DFT results

| Compound | Symmetry | Case | Theory | Remark | Result |
|---|---|---|---|---|---|
| TaCuAg₂Te₄ | P-42m | - | r²SCAN+rVV10 | - | mean atomic volume 29.7 Å³ per atom |
| Zn₆S₃Se₂Te | P3m1 | neutral S vacancy (V_S) (site 2 of 3), 36-atom cell, chemical potentials of the pure elements | PBEsol+D3(BJ) | doubtful: it includes the strain energy of another functional's geometry | formation enthalpy 4.29 eV |
| CuPd₃La₂P₄ | P-4m2 | - | r²SCAN | - | Bader volume averaged over La sites 20.5 Å3; Bader volume averaged over Pd sites 17.3 Å3; Bader volume averaged over Cu sites 13.2 Å3; Bader volume averaged over P sites 17.9 Å3 |
| TiZr₃O₈ | I-42m | Mn at the Zr position (Mn_Zr), 4d position, fractional coordinates 0, 0.5, 0.25 | r²SCAN with HSE06 band edges | - | FWHM at 300 K of the luminescence from electron capture by a centre of charge 0 0.70 eV |
| InV₄GeC₂ | P-6m2 | - | r²SCAN | - | real part of the dielectric function at 633 nm 7.1; imaginary part of the dielectric function at 633 nm 24 |
| Al₂InCa₅ | I4/mcm | (101)-oriented surface, top layer half a layer of Ca, then Ca and Al | r²SCAN | - | work function Φ 2.83 eV |
| Cs3TlV2Cl9 | C2/m | - | r²SCAN+U+rVV10 | - | mean energy of the filled vanadium 3d states measured from the valence band edge -1.82 eV; number of electrons in occupied 3p states per Cl atom 5.6; mean energy of the filled chlorine 3p states measured from the valence band edge -3.11 eV |
| C₁₄H₁₅N₃ | Cc | - | r²SCAN+rVV10 | - | m*_DOS (electrons) 8.1 mₑ; conduction-band effective DOS at 300 K 5.8e+20 cm⁻³; splitting between the lowest and second-lowest conduction bands 0.00 eV; hole effective mass m_p* 16 mₑ; effective hole mass for density of states calculations 9.6 mₑ; effective density of states for holes at T = 300 K 7.5e+20 cm⁻³ |
| Sr2InRh3Sn4 | P-4m2 | neutral Sn vacancy (site 2 of 3), 30-atom cell | r²SCAN | - | mean outward relaxation of the nearest neighbours around the defect 0.009 Å; maximum host-atom displacement 0.165 Å |
| YPtAsO | P4/nmm | - | r²SCAN | - | imaginary dielectric function ε_2 (interband only) at 3 eV 8.5; imaginary dielectric function ε_2 (interband only) at 5 eV 7.0 |
| Sn₂Ni₂NbY | Pmn2₁ | - | r²SCAN with spin–orbit coupling | - | spin splitting of the valence band 0.00 meV; valence-band spin-splitting constant 0.09 eV Å; conduction band spin-splitting energy 14 meV; conduction band spin splitting parameter α_c 0.40 eV Å |
| GaFeMn | Pnma | (001)-oriented surface, top layer Mn, then Ga | r²SCAN | - | surface energy 1.67 J/m2 |
| KH₂F₈As | C2/m | - | r²SCAN shifted to the HSE06 gap | - | RI at 589 nm (along b) 1.34; principal refractive index at 589 nm (4° from a) 1.35; refractive index at 589 nm approximately along c* 1.38 |
| AgCaAs | Pnma | - | r²SCAN | - | K_0 66 GPa |
| In₃CuCa | Pnma | - | r²SCAN | - | calculated electronic band gap 0.00 eV |
| YbSbO4 | P-1 | - | r²SCAN | - | energy above hull (E_hull) 0.0 meV/atom; atomisation energy per atom 5.10 eV per atom; crystal density 8.16 g/cc; SOC-corrected formation energy -2.452 eV per atom |
| ZnLi₂Br₂I₂ | P1 | ε_[010] = +1%, uniaxial | HSE06 | - | calculated lowest direct bandgap 4.546 eV; m_h* (harmonic average over directions) 1.244 mₑ; E(ε) − E(0) 0.107 meV/atom; uniaxial stress σ (positive in tension) 0.105 GPa |
| BaLaMnF7 | P-1 | - | r²SCAN+U | - | crystal density 4.88 g/cc; energy above the convex hull of competing phases 54 meV/atom |
| MnK₂Ge₃O₈ | R3m | - | HSE06 | - | formation energy -1.73 eV per atom |
| Ba4PtSBr2 | P2/m | - | r²SCAN+rVV10 | - | J_s 0.067 T; spin polarization at the Fermi level 44 % |
| TaSb₃S₈ | R-3m | - | HSE06 | - | calculated fundamental gap including spin–orbit effects 0.00 eV |
| PbHgS₂ | P-4m2 | under 0.5 GPa | HSE06 | without LO-TO splitting | highest Γ-point phonon frequency 259 cm-1 |
| Sc6HfZr2 | C2/m | - | r²SCAN | - | shear modulus G 36.1 GPa; E 91.7 GPa; transverse contraction ratio 0.27; crystal density 4.82 g/cc; hydrostatic bulk modulus 66.6 GPa; Ranganathan–Ostoja-Starzewski anisotropy index 0.16 |
| Ruddlesden-Popper rubidium tetrachlorocadmate | - | free carriers (electrons) | r²SCAN with spin–orbit coupling | - | Seebeck coefficient at 300 K and a carrier concentration of 1e+18 cm⁻³ -415 μV/K; Seebeck coefficient at 300 K and a carrier concentration of 1e+19 cm⁻³ -224 μV/K; Seebeck coefficient at 300 K and a carrier concentration of 1e+20 cm⁻³ -79 μV/K |